When orthorhombic AgNbS3 (No. 63) is calculated with r²SCAN, the volume of the conventional unit cell is 373.6 Å³ and the number of formula units Z is 4.